With r²SCAN+rVV10, we obtain for tetragonal bismuthyl iodide a unit cell volume of 147.2 Å³ and a number of formula units Z of 2.

With HSE, we obtain for CaYIr4 (F-43m) a cell volume (24 atoms) of 423.8 Å³.

Calculations on MgPt2Zn3 (Cmmm) with HSE yield a cell volume V (12 atoms) of 196.8 Å³.

With GGA-PBEsol, we obtain for VW (Cmmm) a conventional cell volume (Z = 6) of 170.6 Å³.

Calculations on aluminum orthophosphate (P6_422) with r²SCAN yield a unit cell volume (18 atoms) of 255.1 Å³.

With SevenNet-0 (machine-learned potential), we obtain for Cd2N (Pbcn) a unit-cell volume (Z = 4) of 205.1 Å³.

Calculations on Al4PAsSb2 (Amm2) with PET-OMAD-S (machine-learned potential) yield a unit cell volume of 402.4 Å³ and a number of formula units Z of 2.

Calculations on RuCoNiAl3 (P4mm) with GGA-PBEsol yield a cell volume V (Z = 1) of 72.71 Å³.